compound & symmetry & functional & result \\
\hline
GdIrBr₆ & C2, #5 & r2SCAN+rVV10 & layer electron affinity 4.21 eV; layer net moment 7 μB per formula unit; layer thickness between outermost nuclei 3.06 Å; layer spacing in the crystal 6.27 Å; shortest contact between layers 3.76 Å \\
AlSiTe & R3̄m, #166 & r2SCAN+rVV10 & layer electron affinity 3.36 eV; layer thickness between outermost nuclei 8.18 Å; layer strain when freed 0.0 %; layer spacing in the crystal 11.78 Å; shortest contact between layers 4.27 Å \\